Within phonons at Γ and the response to a field (r²SCAN), Ag2GeO3 (P212121) is found to have a relative permittivity εr (static, AMSET input) of 9.6 and an effective PO phonon energy ħω_PO of 35 meV.
LaVO4 (P21/c) (temperature: 900, bands: hse06, carriers: electrons, doping: 19) was studied in phonons at Γ and the response to a field (r²SCAN), where its relative permittivity εr (static, AMSET input) equals 15.2 and its effective PO phonon energy ħω_PO equals 47 meV.
Within phonons at Γ and the response to a field (r²SCAN), K3Sb7O9S3 (P63) is found to have a relative permittivity εr (static, AMSET input) of 17.3 and an effective PO phonon energy ħω_PO of 23 meV.
CuGa3P2Se2 (P-4m2) was studied in phonons at Γ and the response to a field (r²SCAN), where its relative permittivity εr (static, AMSET input) equals 11.6 and its effective PO phonon energy ħω_PO equals 37 meV.